Computed values

r²SCAN+rVV10 predicts that magnesium telluride (MgTe) in P6₃/m, no. 176 has a vibrational entropy (50 K) of 15.8 J/(mol K), a vibrational entropy (100 K) of 33.8 J/(mol K), a vibrational entropy (200 K) of 60.6 J/(mol K), a vibrational entropy (298 K) of 78.8 J/(mol K), a vibrational entropy (600 K) of 112.4 J/(mol K) and a vibrational entropy (1000 K) of 137.6 J/(mol K). As measured, MgTe (phase not stated) has a standard entropy of 74.5 J/(mol K) (298 K).
PBEsol+DMFT gives Hf₂Ni₂Au in P4/mbm, no. 127 an electronic heat capacity coefficient γ of 6.230 mJ/(mol K²).
DFT-r2SCAN predicts that Y₈GaAs₃Se₄ in R3̄m, no. 166 has an energy above hull of 8 meV/atom, a cohesive energy of 5.25 eV/atom, a states at Fermi level of 0.25 per eV per atom, an unenhanced Sommerfeld coefficient of 9.3 mJ/(mol K²) and a density of 5.57 g/cm³.
DFT-r2SCAN predicts that RuPt₅ in C2/m, no. 12 has an energy above hull of 28 meV/atom, a cohesive energy of 5.77 eV/atom, a states at Fermi level of 1.40 per eV per atom, an unenhanced Sommerfeld coefficient of 19.86 mJ/(mol K²), a density of 19.79 g/cm³ and a formation energy with spin-orbit coupling of 0.017 eV/atom.
DFT-r2SCAN predicts that Pd₁₃Zn₂ in P1̄, no. 2 has an energy above hull of 14 meV/atom, a cohesive energy of 3.93 eV/atom, a states at Fermi level of 1.15 per eV per atom, an unenhanced Sommerfeld coefficient of 40.8 mJ/(mol K²) and a density of 11.39 g/cm³.
PBEsol+DMFT predicts that CaNi₃Si₂ in P6/mmm, no. 191 has an electronic heat capacity coefficient γ of 9.666 mJ/(mol K²).
a learned potential, harmonic, on a structure that the potential relaxed and DFT didn't predicts that Ba₃BiO in Pm3̄m, no. 221 has a ratio of the lowest phonon gap's upper edge to its lower (1 if there is no gap) by a learned potential of 1.34, a zero-point energy by a learned potential of 19.9 meV per atom and a vibrational entropy at 298 K by a learned potential of 236.0 J/(mol K).
DFT-r2SCAN gives ZrRhAl in Pnma, no. 62 an energy above hull of 0.0 meV/atom, a cohesive energy of 5.84 eV/atom, a states at Fermi level of 0.52 per eV per atom, an unenhanced Sommerfeld coefficient of 3.66 mJ/(mol K²) and a density of 7.13 g/cm³.
PBEsol+DMFT gives VSiSe in P4/nmm, no. 129 (on the lattice of NbSiSe) an electronic heat capacity coefficient γ of 5.061 mJ/(mol K²).
self-consistent phonons (a learned potential corrected by r²SCAN, on DFT's structure as the potential relaxed it when warm) gives ScNiSi in Pnma, no. 62 (temperature: 300) a vibrational entropy at 300 K by SCPH in a potential corrected to r2SCAN of 76.8 J/(mol K), a temperature from which it is stable by SCPH in a potential corrected to r2SCAN of 0.0 K and an anharmonicity σ, without zero-point motion, at 300 K by SCPH in a potential corrected to r2SCAN of 0.18.
DFT-r2SCAN gives ScZrV₂Sb₂ in I4mm, no. 107 an energy above hull of 32 meV/atom, a cohesive energy of 4.66 eV/atom, a states at Fermi level of 0.42 per eV per atom, an unenhanced Sommerfeld coefficient of 6.00 mJ/(mol K²), a density of 6.66 g/cm³ and a formation energy with spin-orbit coupling of -0.631 eV/atom.
DFT-r2SCAN predicts that Ni₂Fe₃Sn(PO₄)₆ in R3, no. 146 has an energy above hull of 44 meV/atom, a cohesive energy of 5.21 eV/atom, a states at Fermi level of 0.16 per eV per atom, an unenhanced Sommerfeld coefficient of 14.0 mJ/(mol K²), a density of 3.74 g/cm³ and a formation energy with spin-orbit coupling of -2.013 eV/atom.
r²SCAN+rVV10 predicts that amorphous Si₀.₅₅Y₀.₄B₀.₀₅O₀.₈₃N₀.₆₃ (remark: a learned potential made the glass) has a vibrational entropy at 300 K of 1.88 k_B per atom and a zero-point energy of 90.8 meV/atom.
DFT-r2SCAN predicts that Hf₂CuZn in Fm3̄m, no. 225 has an energy above hull of 75 meV/atom, a cohesive energy of 4.66 eV/atom, a states at Fermi level of 0.78 per eV per atom, an unenhanced Sommerfeld coefficient of 7.36 mJ/(mol K²), a density of 11.67 g/cm³ and a formation energy with spin-orbit coupling of -0.144 eV/atom.
PET-OMAD-S (machine-learned potential) predicts that NbTa₃ in P4/mmm, no. 123 has a lowest optical phonon at the zone centre (negative if imaginary) of 81.04 cm⁻¹, a mean linear thermal expansion coefficient at 300 K of 7.993 10⁻⁶/K, a mean Grüneisen parameter at 300 K of 1.767, a heat capacity at constant pressure at 300 K of 98.24 J/(mol K) and an entropy at 298.15 K of 167.60 J/(mol K).
PBEsol+DMFT predicts that Ni₃Pt₅Si₄ in I4̄2m, no. 121 (I-42m order with 42% unlike pairs) has an electronic heat capacity coefficient γ of 13.28 mJ/(mol K²).